DFT results

Compound  Symmetry  Case  Functional  Result
Co2 Mo1 Ni1 Si5  Cm  -0.5% uniaxial strain along [001]  DFT (PBEsol)  density of states within about 0.2 eV of the Fermi level 0.145 states/eV per atom; energy relative to the unstrained cell 0.239 meV/atom; uniaxial stress, positive in tension -1.149 GPa
Ca1 H6 Na1 Y1  P-6  -  r2SCAN meta-GGA  field gradient Vzz (Na) 0.97 ×10²¹ V/m²; field gradient's asymmetry (Na) 0.00; quadrupole coupling size (Na) 2.44 MHz; highest NQR line (Na) 1.22 MHz; field gradient Vzz (Ca) 0.077 ×10²¹ V/m²; field gradient's asymmetry (Ca) 0.00